2H-germanium carbide by r2SCAN meta-GGA -> shear modulus 164 GPa, Young's modulus 382 GPa
wurtzite cadmium selenide, point defect As_Se by r2SCAN+rVV10 with HSE06 band edges -> emission width at 300 K (electron capture at charge 0) 0.23 eV
Ba2Ag2AsP in P-6m2, no. 187, valence-band holes by HSE06 + SOC -> Seebeck coefficient at 900 K (doping 1e+18 per cm³) 357 μV/K, Seebeck coefficient at 900 K (doping 1e+19 per cm³) 327 μV/K, Seebeck coefficient at 900 K (doping 1e+20 per cm³) 158 μV/K
RhAuSb6 in C2/m, no. 12 by r2SCAN+rVV10 -> mean Bader basin volume (Rh) 20.1 Å³, mean Bader basin volume (Au) 24.4 Å³, mean Bader basin volume (Sb) 27.9 Å³
CsMo3Se3 in P6_3/m, no. 176, mobile electrons by HSE06 + SOC -> highest power factor over relaxation time (600 K) 9.8 ×10¹⁰ W/(m K² s), highest power factor over relaxation time (900 K) 9.8 ×10¹⁰ W/(m K² s)
CuGaSnTe4 in I-4, no. 82, same cell size and shape as CuAlSnTe4 by DFT (PBEsol) -> lowest optical phonon at the zone centre (negative if imaginary) 50.34 cm⁻¹
a-La2O3-Nb2O5 (41 mol% Nb2O5, balance La2O3) by r2SCAN+rVV10 (remark: a learned potential made the glass) -> Cahill-Pohl minimum thermal conductivity at 300 K 0.74 W/(m K), Cahill-Pohl minimum thermal conductivity at high temperature 0.80 W/(m K), longitudinal speed of sound 4.41 km/s, transverse speed of sound 2.20 km/s
SrMg11Cu in C2/m, no. 12 by r2SCAN meta-GGA -> unscreened plasma energy of free electrons 4.82 eV, least unscreened plasma energy over polarisations 4.53 eV, lowest plasmon 10.58 eV, plasmonic quality −ε1/ε2 at 633 nm 1.6, sunlight absorbed by an opaque piece 18 %, daylight through a 10 nm film 25 %
Tl2SCl6 in Immm, no. 71, same cell size and shape as K2SCl6 by DFT (PBEsol) -> lowest optical phonon at the zone centre (negative if imaginary) 26.87 cm⁻¹
RbSbS2 in P-1, F on S's site, site 2i at 0.33 0.98 0.37, in the growth that favours it most by r2SCAN+rVV10 with HSE06 band edges -> formation energy with Fermi level at valence band top (charge +1) -0.67 eV, formation energy with Fermi level at valence band top (charge 0) 1.16 eV, formation energy with Fermi level at valence band top (charge -1) 2.61 eV
CaPt2B in P6_222, no. 180 by r2SCAN meta-GGA -> reflectance (450 nm) 48 %, reflectance (550 nm) 52 %, reflectance (633 nm) 54 %, reflectance (650 nm) 53 %
Fe5B in P-6m2, no. 187 by PBEsol+DMFT at 600 K with a fixed double counting, paramagnetic -> paramagnet's gap by DMFT 0.0 eV, mass enhancement by DMFT 2.82, electronic heat capacity coefficient γ by DMFT, per formula unit 67.9 mJ/(mol K²), largest instantaneous local moment along one axis by DMFT 2.38 μB, paramagnet's largest lasting local moment along one axis by DMFT 1.63 μB
a-Zr0.1818Al0.1818O0.6364, point defect Pt_Al by HSE06 hybrid DFT (remark: this method missed its lab check; a learned potential made the glass) -> standard deviation over sites of the vertical level above valence band (charge +1 to 0) 0.99 eV, standard deviation over sites of the vertical level above valence band (charge 0 to +1) 0.57 eV, standard deviation over sites of the vertical level above valence band (charge 0 to -1) 0.61 eV, standard deviation over sites of the vertical level above valence band (charge -1 to 0) 0.30 eV, standard deviation over sites of the vertical level above valence band (charge -2 to -1) 0.64 eV, standard deviation over sites of the vertical level above valence band (charge -2 to -3) 0.59 eV
sodium bifluoride in Pnnm, no. 58, 300 K by r2SCAN meta-GGA -> cubic forces at classical thermal displacements percent of harmonic 26, tunnelling percent of conductivity 6
CsSn2MoF8 in P-1, no. 2 by HSE06 hybrid DFT -> computed least direct gap 3.52 eV
WMoTe3Se in P3m1, no. 156 by r2SCAN+rVV10 and r2SCAN -> hole Frohlich coupling 0.069, hole polaron binding 2.1 meV, mean longitudinal polar phonon 30 meV
VWCr2 in Fm-3m, no. 225, neutral point defect Va_V, 32-atom simulation cell by DFT (PBEsol) -> density of states within about 0.4 eV of the Fermi level 0.820 states/eV per atom
BaPdAuSn2 in P4/nmm by r2SCAN meta-GGA -> energy of formation -0.7 eV/atom
2-MnP4 in P-1, Se on P's site, site 2i at 0.3 0.65 0.42, in the growth that favours it most by r2SCAN with HSE06 band edges (remark: further charges may be stable) -> formation energy with Fermi level at valence band top (charge +1) 0.42 eV, formation energy with Fermi level at valence band top (charge 0) 1.53 eV
monolayer Bi2Se3 on Nb(110) by r2SCAN+rVV10 (remark: the sheet didn't stay whole) -> unrelaxed work of separation 4.777 J/m², spacing 1.928 Å, work function of the contact 4.634 eV, change of vacuum level on adding the sheet 0.247 eV
praseodymium metaphosphate in C222_1, no. 20 by r2SCAN shifted to the HSE06 gap (remark: 4f levels left out) -> onset of direct absorption at 1 per μm 7.79 eV, computed onset above band gap 0.33 eV, onset of direct absorption at 10 per μm 8.29 eV, direct absorption at 589 nm 0.00 per μm, efficiency of an ideal solar cell 0.5 μm thick by direct absorption 0.0 %
K6MnTe4 in P6_3mc, no. 186 by HSE06 hybrid DFT -> electronic permittivity 3.80, refractive index 1.95, birefringence 0.029, reflectance below the gap 0.104, electronic polarisability 49.1 Å³ per formula unit
La2Co2NiPt in Pmma, no. 51, Pmma atomic arrangement with 100% mixed pairs by PBEsol+DMFT -> largest lasting moment of a d shell in the paramagnet 0.616 μB, largest instantaneous moment of a d shell 1.557 μB, mass enhancement of the quasiparticles 1.985
CaAu2F12 in C2, no. 5, valence-band holes by HSE06 + SOC (remark: The holes are so heavy that they may hop rather than move in bands, which the calculation assumes) -> Seebeck coefficient at 600 K (doping 1e+18 per cm³) 861 μV/K, Seebeck coefficient at 600 K (doping 1e+19 per cm³) 663 μV/K, Seebeck coefficient at 600 K (doping 1e+20 per cm³) 464 μV/K, Seebeck coefficient at 600 K (doping 1e+21 per cm³) 263 μV/K